Computed values

crystal  space group  system  functional  remark  result
Am<sub>3</sub>Si<sub>2</sub>B<sub>6</sub>O<sub>16</sub>  P-1  -  r2SCAN  One compound that might be among its lowest competing phases, Am3Si2O7(BO3) (structure by analogy, space group Pbca, with 128 atoms in its primitive cell), went uncalculated, so the energy above the hull may be too low  energy above hull 22 meV/atom
55.5ZnO-39.8SnO<sub>2</sub>-4.7Ga<sub>2</sub>O<sub>3</sub> glass (mol%)  -  -  r²SCAN+rVV10  a learned potential made the glass  density 6.07 g/cm³
Ba<sub>3</sub>Mn<sub>2</sub>V<sub>4</sub>O<sub>14</sub>F<sub>2</sub>  C2/m  -  HSE06  -  electronic permittivity 3.44; refractive index 1.85; birefringence 0.123; reflectance below the gap 0.090; electronic polarisability 39.1 Å³ per formula unit
Ca2FeAlO5  Ima2  -  r²SCAN+U  -  rms displacement at 298 K (Al, a) 0.060 Å; rms displacement at 298 K (Al, b) 0.065 Å; rms displacement at 298 K (Al, c) 0.067 Å; rms displacement at 298 K (O, a) 0.084 Å; rms displacement at 298 K (O, b) 0.080 Å; rms displacement at 298 K (O, c) 0.093 Å
Rb<sub>3</sub>Pr<sub>3</sub>P<sub>4</sub>S<sub>16</sub>  P-1  rubidium vacancy, Wyck. 2i, x/a = 0.11, y/b = 0.19, z/c = 0.25  r²SCAN+rVV10 with HSE06 band edges  further charges may be stable  zero phonon line (electron capture at charge 0) 2.43 eV; relaxation energy (electron capture at charge 0) 0.70 eV; mean phonon energy (electron capture at charge 0) 37 meV; lower bound on the Huang Rhys factor (electron capture at charge 0) 18.8; classical barrier to nonradiative capture (electron capture at charge 0) 1.08 eV; emission peak if radiative (electron capture at charge 0) 1.73 eV
Ti<sub>5</sub>TaIr<sub>2</sub>  P-4m2  -  r2SCAN  -  nearest neighbours (Ti–Ta) 2.50 Å; nearest neighbours (Ti–Ti) 2.51 Å; nearest neighbours (Ti–Ir) 2.80 Å
Hf3Pt3Zn2  P63/mcm  -  r2SCAN  -  nearest neighbours (Zn–Zn) 2.60 Å; nearest neighbours (Hf–Pt) 2.71 Å
V<sub>2</sub>WNb<sub>2</sub>  R-3m  -  PBEsol  -  volume 15.3 Å³ per atom
NiScF6  R-3  at 600 K  r²SCAN+U  -  median free path (heat carriers) 4.7 nm; median speed (heat carriers) 3.1 km/s; median lifetime (heat carriers) 1.5 ps
Ga4B3P7  Imm2  -  HSE06  -  theoretical smallest direct gap 1.572 eV
AgCrS2  P63/mmc  -  r2SCAN  -  mean spins with what they induce (Cr) 3 μB
ZnBeTe<sub>2</sub>  P-4m2  -  r²SCAN+rVV10  -  volume 25.2 Å³ per atom
Ti<sub>3</sub>Sn  Pm-3m  manganese-for-titanium substitution, 1/24 substitution  r2SCAN  doubtful: the cells may be in different spin or electronic states, so their differences needn't come from the stated change  substitution energy -0.19 eV
IBr3  P-1  at 2 GPa  HSE06+D3  without LO-TO splitting  top optical phonon 244 cm⁻¹
Pt on BeTe(110)  -  -  r²SCAN with HSE06 band edges  this method failed a lab check: a barrier's change between two contacts on one III–V crystal; this method failed a lab check: a barrier's change between two nitrides or other such compounds on Si or Ge  electron barrier 2.09 eV; hole barrier 0.32 eV
BaIrSn<sub>5</sub>  P4/mmm  -  r2SCAN  -  permittivity at 633 nm (ε1) 0.36; permittivity at 633 nm (ε2) 24
Fe<sub>2</sub>SiO<sub>4</sub>(PO<sub>4</sub>)  Pmma  -  r²SCAN+U  -  bulk modulus 106 GPa
MgHfN<sub>2</sub>  R-3m  pressure: 5 GPa  r2SCAN  -  lattice constant a 3.151 Å; lattice constant c 15.16 Å; density 8.823 g/cm³; mean distance to the nearest neighbour 2.199 Å; shortest distance from Hf to its first shell of neighbours 2.182 Å; longest distance from Hf to its first shell of neighbours 2.182 Å
Ag<sub>2</sub>MgSiS<sub>4</sub>  I-42m  -  AMSET without the carriers' screening of phonons (r²SCAN's bands fitted to HSE06's, with spin-orbit coupling)  -  share of polar phonons in the pure crystal's scattering of electrons at 900 K 91 %; ratio of the best axis's peak power factor with electrons at 900 K by AMSET to the worst axis's at that doping 1.1; peak power factor with electrons at 900 K by AMSET along the best axis 4.8 μW/(cm K²); conductivity with 10¹⁹ electrons per cm³ at 900 K by AMSET 48 S/cm; mobility with 10¹⁹ electrons per cm³ at 900 K by AMSET 30 cm²/(V s)
AgZn<sub>2</sub>  P-3m1  -  HSE06  -  lowest optical phonon at the zone centre (negative if imaginary) 71.78 cm⁻¹
Sr<sub>2</sub>LaGaO<sub>5</sub>  Fmmm  vanadium-for-gallium substitution  r²SCAN with HSE06 band edges  -  zero phonon line (electron capture at charge +2) 2.56 eV; relaxation energy (electron capture at charge +2) 1.14 eV; mean phonon energy (electron capture at charge +2) 81 meV; lower bound on the Huang Rhys factor (electron capture at charge +2) 14.0; classical barrier to nonradiative capture (electron capture at charge +2) 0.45 eV; emission peak if radiative (electron capture at charge +2) 1.42 eV
CdSnSb<sub>2</sub>  I-42d  wavelength: 555, thickness: 200  PBEsol  -  reflectance at 555 nm 41 %; plasmonic quality −ε1/ε2 at 555 nm 0.00; lightness L* 70.4; redness a* -1; yellowness b* -4; chroma C* 4
Ba2Pd6BiTe  C2/m  -  r²SCAN+rVV10  -  absorption of a small sphere in water (400 to 700 nm) 20 μm²/μm³; absorption of a small sphere in water (700 to 1350 nm) 6.1 μm²/μm³
Rb<sub>2</sub>PH  Pnma  -  r²SCAN+rVV10 shifted to the HSE06 gap  -  refractive index at long wavelengths 1.92; electronic permittivity 3.69; refractive index at 589 nm 2.19; birefringence at long wavelengths 0.077; birefringence at 589 nm 0.203; onset of direct absorption at 1 per μm 2.19 eV